the Boltzmann equation for a metal (on r²SCAN's electron-phonon coupling, with PBEsol's spin-orbit correction) gives AlHf<sub>3</sub>O in Cmcm a mean free path of electrons at 300 K in r2SCAN, with any correction for spin-orbit coupling of 4.2 nm, a phonon-limited resistivity at 300 K of 45.59 μΩ cm, a resistivity at 300 K of a square wire 8 nm wide in r2SCAN, with any correction for spin-orbit coupling of 32.2 μΩ cm, a Drude lifetime of the electrons at 300 K in r2SCAN, with any correction for spin-orbit coupling of 8.6 fs, a ratio of the highest to the lowest resistivity by direction in r2SCAN, with any correction for spin-orbit coupling of 5.07 and a phonon-limited resistivity at 300 K along the best direction in r2SCAN, with any correction for spin-orbit coupling of 24.86 μΩ cm.